| Crystal | Symmetry | Functional | Result |
|---|---|---|---|
| PtGaSi | P4/nmm, tetragonal | PBEsol | unit cell volume (Z = 2) 99.47 Å³ |
| K3H2F | P-3m1, trigonal | PBEsol | unit cell volume 123.8 Å³; number of atoms in the cell 6 |